Computed values

Task: estimate the HSE result for hexagonal RhBO3 (P63/m).
Answer: calculated min. direct gap 2.95 eV

Q: What does r2SCAN+rVV10 shifted to the HSE06 gap give for BaCaAg2Sb2 (P-3m1)?
A: The index of refraction at 589 nm for light polarized perpendicular to the c-axis is 4.70 and the c-axis refractive index at 589 nm is 4.38.